First-principles data

At the hybrid DFT (HSE06) level, O₅Sc₂Si [Cmc2₁] shows a unit cell volume (32 atoms) of 367.4 Å³.